Computed values

r2SCAN run on Rh2Cm5O12 [C2/m] finished: worst-axis ρ_0λ = 120 ×10⁻¹⁶ Ω m², degree of transport spin polarisation = 100 %
r2SCAN+rVV10 run on Bi5La8As [I-4] finished: worst-axis ρ_0λ = 58.9 ×10⁻¹⁶ Ω m², degree of transport spin polarisation = -5 %